DFT results

Calculations on antifluorite Na₂Se with hybrid DFT (HSE06) yield a volume of the conventional unit cell of 313.7 Å³ and a number of atoms in the cell of 12. Calculations on fcc Ru with PET-OMat-S (machine-learned potential) yield a cell volume of 55.29 Å³ and a number of atoms in the cell of 4. With DFT (r2SCAN), we obtain for orthorhombic perovskite RhSmO₃ a volume of the conventional unit cell of 237.2 Å³, a number of atoms in the cell of 20 and a volume per atom of 11.86 Å³. Calculations on orthorhombic BAlPSb (Pmm2) with DFT-PBEsol yield a cell volume (Z = 1) of 74.32 Å³ and a volume per atom of 18.58 Å³. With rVV10, we obtain for trigonal TiSnSe₂Te₂ (P3m1) a unit cell volume of 168.2 Å³, a number of formula units Z of 1 and a volume per atom of 28.04 Å³. Calculations on trigonal ZnCd₇Se₈ (P3m1) with PET-OMat-S (machine-learned potential) yield a cell volume V of 466.0 Å³ and a number of formula units Z of 1. With MACE-MPA-0 (machine-learned potential), we obtain for orthorhombic ZnBa (Cmcm) (remark: doubtful: it relaxed to a cell whose proportions differ from the given one's by over 8%) a volume of the conventional unit cell (8 atoms) of 286.4 Å³. Calculations on hexagonal Sn₈Co (P6̄2m) with DFT (r2SCAN) yield a conventional cell volume of 226.9 Å³ and a number of formula units Z of 1. Calculations on tetragonal Mg₄HgTe₅ (I4̄) with DFT-PBEsol yield a cell volume V of 672.4 Å³ and a number of formula units Z of 2. Calculations on orthorhombic Al₄Np (Imma) with DFT-PBEsol (remark: not the ground state) yield a volume of the conventional unit cell of 364.4 Å³ and a number of formula units Z of 4. With DFT-PBEsol, we obtain for TiCrP (P-62m) a conventional cell volume of 111.5 Å³ and a number of atoms in the cell of 9. With DFT-PBEsol, we obtain for monoclinic TiLi₂K₂Se₄ (C2/m) a volume of the unit cell (Z = 2) of 404.9 Å³. Calculations on monoclinic Ca₅SrSSe₃Te₂ (Cm) with SG4 yield a unit cell volume (Z = 2) of 662.9 Å³. With PET-OMat-S (machine-learned potential), we obtain for rhombohedral Pt₃YB (R3̄m) a unit cell volume (hexagonal axes) of 245.2 Å³ and a number of formula units Z of 3. With DFT (r2SCAN), we obtain for orthorhombic Be₂LiNaF₆ (Pbca) a unit cell volume (80 atoms) of 789.6 Å³. Calculations on monoclinic FrBr₄ (P2₁/c) with r2SCAN+rVV10 yield a unit-cell volume of 747.6 Å³ and a number of formula units Z of 4. Calculations on monoclinic Ni₂Fe₃ (C2/m) with DFT-PBEsol yield a unit cell volume of 109.0 Å³ and a number of formula units Z of 2. Calculations on tetragonal ZnSc₆GeN₈ (P4̄2m) with DFT-PBEsol yield a unit cell volume (Z = 1) of 216.1 Å³. With DFT (r2SCAN), we obtain for rhombohedral NiV₃Zr₂ (R3̄m) a unit cell volume (hexagonal axes) of 286.7 Å³ and a number of atoms in the cell of 18. Calculations on Zr4Pt2NiPd (Pm) with DFT-PBEsol yield a unit cell volume of 144.5 Å³ and a number of atoms in the cell of 8. Calculations on Ta3OsC (P4/nmm) with DFT (r2SCAN) yield a unit cell volume of 289.6 Å³ and a number of atoms in the cell of 20. With DFT (LDA), we obtain for tetragonal PdPt (I4₁/amd) a unit cell volume (Z = 4) of 115.2 Å³. Calculations on LaSrBi (Imm2) with DFT-PBEsol yield a cell volume V (12 atoms) of 420.2 Å³. Calculations on tetragonal GaCuSe₂ (P4̄m2) with DFT-PBE yield a volume of the unit cell (Z = 1) of 93.46 Å³ and a volume per atom of 23.36 Å³.